formula  space group  functional  result  experimental value
AgCs2I2Cl4  I4/mmm  r2SCAN+rVV10  ρ 4.26 g/cm³; energy relative to competing phases 74 meV atom⁻¹; E_coh 2.67 eV/atom  -
La6Sr2O11  C2/m  DFT-r2SCAN  ρ 5.90 g/cm³; E_coh 6.55 eV/atom  -
OsCsCl3  P63/mmc  DFT-r2SCAN  ρ 5.17 g/cm³; energy relative to competing phases 383 meV atom⁻¹; E_coh 3.50 eV/atom  -
Tl2Na  P6/mmm  DFT-r2SCAN  ρ 8.43 g/cm³; energy relative to competing phases 23 meV atom⁻¹; E_coh 1.85 eV/atom; electronic density of states at the Fermi level N(E_F) 0.50 per eV per atom  -
coesite (silica)  -  DFT-r2SCAN  ρ 2.90 g/cm³; energy relative to competing phases 14 meV atom⁻¹; E_coh 6.46 eV/atom  density = 2270 kg/m³ (α tridymite), cohesive energy = 6.3685 eV per atom (coesite, 0 K)
K3BN2  R-3m  r2SCAN+rVV10  ρ 2.37 g/cm³; E_coh 3.70 eV/atom  -
cesium hydroxide (CsOH)  Cmc21  DFT-r2SCAN  ρ 4.48 g/cm³; energy relative to competing phases -166 meV atom⁻¹; E_coh 3.36 eV/atom  -
rubidium niobate (RbNbO3)  Pm-3m  DFT-r2SCAN  ρ 5.70 g/cm³; energy relative to competing phases 52 meV atom⁻¹; E_coh 5.82 eV/atom  -
SnIrLu  P-62m  DFT-r2SCAN  ρ 13.31 g/cm³; E_coh 5.79 eV/atom; electronic density of states at the Fermi level N(E_F) 0.56 per eV per atom  -
Cs2Na2SnSe4  Ibam  DFT-PBE  ρ 3.74 g/cm³; energy relative to competing phases -23 meV atom⁻¹; E_coh 2.93 eV/atom  -
SnMgP2  Pna21  DFT-r2SCAN  ρ 3.40 g/cm³; energy relative to competing phases -8 meV atom⁻¹; E_coh 3.35 eV/atom  -
ZrRhTe  F-43m  DFT-PBE  ρ 8.23 g/cm³; energy relative to competing phases 184 meV atom⁻¹; E_coh 5.43 eV/atom; electronic density of states at the Fermi level N(E_F) 1.41 per eV per atom  -